DFT results

We ran r²SCAN+rVV10 on CoAl(110) deposited on rhombohedral perovskite-type LaAlO3(11−20) (remark: this method failed a lab check: a work of adhesion's change between two substrates) and found that its work of separation (WoS) is 1.41 J/m2, its effective work of adhesion min(W_sep, 2γ_metal) is 1.41 J/m2 and its wetting angle is 118 °.
We ran r²SCAN+rVV10 on R-3c Ga2O3(0001) on R-3c Al2O3(0001) and found that its work of interfacial separation is 4.01 J/m2, its shortest nearest-neighbour distance across the interface is 1.97 Å and its interface dipole is -0.302 eV.
When Sb(0001) on top of ZnF2(100) is calculated with r²SCAN+rVV10 (remark: this method failed a lab check: work of separation), the work of interfacial separation is 0.236 J/m2.
When InAs(110) on top of ZnSnSb2(110) is calculated with r²SCAN+rVV10, the work of interfacial separation is 1.31 J/m2, the shortest nearest-neighbour distance across the interface is 2.43 Å and the interface dipole is 0.0125 eV.
When Fm-3m Al(100) on I4/mmm ZrAl3(001) is calculated with r²SCAN+rVV10, the work of interfacial separation is 3.21 J/m2, the shortest nearest-neighbour distance across the interface is 2.91 Å and the work function of the film minus that of the substrate is 0.0585 eV.
We ran r²SCAN+rVV10 on Sr(10-10) on top of CaMg2Bi2(0001), coincidence cell 2 (remark: this method failed a lab check: work of separation) and found that its work of interfacial separation is 0.862 J/m2.
We ran r²SCAN+rVV10 on Nb2Se9(010) on top of Ba2NF(01-12) and found that its work of interfacial separation is 1.13 J/m2 and its shortest nearest-neighbour distance across the interface is 1.81 Å.
When AgCl(110) on top of SnO2(110) is calculated with r²SCAN+rVV10, the work of interfacial separation is 0.946 J/m2, the shortest nearest-neighbour distance across the interface is 2.13 Å and the interface dipole is 0.0408 eV.
When CaCN2(01-12) on top of Ag2BaSnS4(100) is calculated with r²SCAN+rVV10, the work of interfacial separation is 0.337 J/m2, the shortest nearest-neighbour distance across the interface is 2.80 Å and the interface dipole is -0.415 eV.
When Sc2S3(001) on top of SiC(110) (F-43m) is calculated with r²SCAN+rVV10, the work of interfacial separation is 1.08 J/m2, the shortest nearest-neighbour distance across the interface is 2.15 Å and the interface dipole is -0.97 eV.
We ran r²SCAN+rVV10 on SnO(001) on top of Sb2AsS2(20-1) and found that its work of interfacial separation is 0.33 J/m2, its shortest nearest-neighbour distance across the interface is 3.34 Å and its interface dipole is -0.27 eV.
When ScB2(10-11) on top of NiB(010) is calculated with r²SCAN+rVV10, the work of interfacial separation is 3.43 J/m2, the shortest nearest-neighbour distance across the interface is 1.79 Å and the work function of the film minus that of the substrate is -1.37 eV.
We ran r²SCAN+rVV10 on ZrPtGe(001) on top of cubic SrZrO3(100) (remark: this method failed a lab check: work of separation) and found that its work of interfacial separation is 1.50 J/m2.
We ran r²SCAN+rVV10 on Bi(0001) deposited on berlinite-type GaPO4(01−12) (remark: this method failed a lab check: a work of adhesion's change between two substrates) and found that its work of separation (WoS) is 0.32 J/m2, its effective work of adhesion min(W_sep, 2γ_metal) is 0.32 J/m2 and its wetting angle is 88 °.
When NaBr(100) on top of cubic CdS(100) is calculated with r²SCAN+rVV10, the work of interfacial separation is 0.532 J/m2, the shortest nearest-neighbour distance across the interface is 2.84 Å and the interface dipole is -0.706 eV.
We ran r²SCAN+rVV10 on BiOCl(001) on top of InP(100) and found that its work of interfacial separation is 0.227 J/m2, its shortest nearest-neighbour distance across the interface is 3.24 Å and its interface dipole is -0.308 eV.
When NaI(110) on top of RuSb2(101), coincidence cell 3 is calculated with r²SCAN+rVV10, the work of interfacial separation is 0.510 J/m2, the shortest nearest-neighbour distance across the interface is 2.93 Å and the interface dipole is -1.02 eV.
We ran r²SCAN+rVV10 on F-43m ZnS(111)A on I41/amd CaCrO4(100) and found that its work of interfacial separation is 0.61 J/m2, its shortest nearest-neighbour distance across the interface is 2.04 Å and its interface dipole is -0.32 eV.
We ran r²SCAN+rVV10 on F-43m NbRuSb(110) on Fm-3m ZrO2(110) and found that its work of interfacial separation is 1.96 J/m2, its shortest nearest-neighbour distance across the interface is 1.92 Å and its interface dipole is 1.45 eV.
We ran r²SCAN+rVV10 on ZnIn2Se4(100) on top of CdGeAs2(100) and found that its work of interfacial separation is 1.22 J/m2, its shortest nearest-neighbour distance across the interface is 2.44 Å and its interface dipole is 0.94 eV.
When ZnSe(110) on top of tetragonal BaTiO3(100), coincidence cell 4 is calculated with r²SCAN+rVV10, the work of interfacial separation is 0.535 J/m2, the shortest nearest-neighbour distance across the interface is 2.01 Å and the interface dipole is 0.225 eV.
When Na(100) on top of ZrRh3(100) is calculated with r²SCAN+rVV10, the work of interfacial separation is 1.51 J/m2, the shortest nearest-neighbour distance across the interface is 2.77 Å and the work function of the film minus that of the substrate is -2.12 eV.
We ran r²SCAN+rVV10 on ZrS3(001) on top of PbS(110) and found that its work of interfacial separation is 0.299 J/m2, its shortest nearest-neighbour distance across the interface is 3.42 Å and its interface dipole is 0.225 eV.
When cubic CdSe(111)A on top of hexagonal MoS2(0001) is calculated with r²SCAN+rVV10, the work of interfacial separation is 0.35 J/m2, the shortest nearest-neighbour distance across the interface is 3.17 Å and the interface dipole is 0.14 eV.